Computed values

Crystal  Symmetry  Method  Result
cubic Sc₄PdAg  No. 216  r2SCAN meta-GGA  intraband plasma frequency 1.49 eV; root-mean-square Fermi velocity 1.31 ×10⁵ m/s; λ × ρ_0 33.5 ×10⁻¹⁶ Ω m²
Y2Rh4Zn2B  I4/mmm  r2SCAN meta-GGA  intraband plasma frequency 4.11 eV; root-mean-square Fermi velocity 4.77 ×10⁵ m/s; λ × ρ_0 15.2 ×10⁻¹⁶ Ω m²; minimum unscreened plasma frequency 3.96 eV; maximum plasma energy ħω_p 4.18 eV; product of resistivity and electron mean free path along the most favourable axis 15.2 ×10⁻¹⁶ Ω m²
orthorhombic Ag₃SiS₄  No. 31  r2SCAN meta-GGA  intraband plasma frequency 1.69 eV; root-mean-square Fermi velocity 1.82 ×10⁵ m/s; λ × ρ_0 33.4 ×10⁻¹⁶ Ω m²; minimum unscreened plasma frequency 1.12 eV; maximum plasma energy ħω_p 2.41 eV; product of resistivity and electron mean free path along the most favourable axis 17.1 ×10⁻¹⁶ Ω m²
rhombohedral Fe₃S₈  No. 148  r2SCAN meta-GGA  intraband plasma frequency 0.89 eV; root-mean-square Fermi velocity 2.01 ×10⁵ m/s; λ × ρ_0 128 ×10⁻¹⁶ Ω m²; minimum unscreened plasma frequency 0.81 eV; maximum plasma energy ħω_p 1.05 eV; product of resistivity and electron mean free path along the most favourable axis 91.0 ×10⁻¹⁶ Ω m²
tetragonal CaRu₄P₃  No. 123  r2SCAN meta-GGA  intraband plasma frequency 4.33 eV; root-mean-square Fermi velocity 3.98 ×10⁵ m/s; λ × ρ_0 11.6 ×10⁻¹⁶ Ω m²; minimum unscreened plasma frequency 3.82 eV; maximum plasma energy ħω_p 4.56 eV; product of resistivity and electron mean free path along the most favourable axis 10.5 ×10⁻¹⁶ Ω m²
orthorhombic Ba₄AuTe₃  No. 47  r²SCAN+rVV10  intraband plasma frequency 1.68 eV; root-mean-square Fermi velocity 3.23 ×10⁵ m/s; λ × ρ_0 60.1 ×10⁻¹⁶ Ω m²; minimum unscreened plasma frequency 1.56 eV; maximum plasma energy ħω_p 1.75 eV; product of resistivity and electron mean free path along the most favourable axis 52.9 ×10⁻¹⁶ Ω m²
Pt8Au  Immm  r2SCAN meta-GGA  intraband plasma frequency 6.91 eV; root-mean-square Fermi velocity 4.46 ×10⁵ m/s; λ × ρ_0 5.38 ×10⁻¹⁶ Ω m²; minimum unscreened plasma frequency 6.53 eV; maximum plasma energy ħω_p 7.47 eV; product of resistivity and electron mean free path along the most favourable axis 4.51 ×10⁻¹⁶ Ω m²
Ni3Co3S8  R-3m  r2SCAN meta-GGA  intraband plasma frequency 2.99 eV; root-mean-square Fermi velocity 3.25 ×10⁵ m/s; λ × ρ_0 18.9 ×10⁻¹⁶ Ω m²; minimum unscreened plasma frequency 2.97 eV; maximum plasma energy ħω_p 3.03 eV; product of resistivity and electron mean free path along the most favourable axis 18.5 ×10⁻¹⁶ Ω m²